| Crystal | Space group | System | Theory | Best focus (BF) difference between two pitches on the photomask [nm] | Contrast for dense lines and spaces on the mask [%] |
|---|---|---|---|---|---|
| TaCuSi | Pnma | gap: HSE06 | Meep, on r2SCAN | 5.4 | 95.3 |